DFT results

WRuNi2 (space group I-4m2, #119)
functional: HISS
stiffness matrix element C13: 266.1 GPa
stiffness matrix element C33: 461.3 GPa
stiffness matrix element C44: 165.0 GPa
ν_H: 0.321
longitudinal sound speed in the polycrystalline material: 5.971 km/s
polycrystalline transverse sound velocity: 3.064 km/s

Ca3YHf2As6 (space group C2/m)
functional: r2SCAN meta-GGA
3d-projected local density of states at the Fermi level per eV per calcium atom: 0.10
4d-projected local density of states at the Fermi level per eV per yttrium atom: 0.10
5d-projected local density of states at the Fermi level per eV per hafnium atom: 0.11
4s-projected local density of states at the Fermi level per eV per arsenic atom: 0.003
4p-projected local density of states at the Fermi level per eV per arsenic atom: 0.33

K3LiCd2H8 (space group P-3m1, #164)
functional: HSE06 hybrid DFT
computed E_gap: 4.75 eV

In2CrNpO8 (space group Cmmm, #65)
functional: r2SCAN meta-GGA
average electron effective mass: 26.00 mₑ